Calculated properties

Q: What does r2SCAN+rVV10 give for Ag3Po2Cl2 (C2/m)?
A: The average interband ε₂ between 800 and 2500 nm is 7.7.

Task: estimate the TASK result for YTaN2O (P4mm, #99) (at 10 GPa).
Answer: average electron effective mass 0.24 mₑ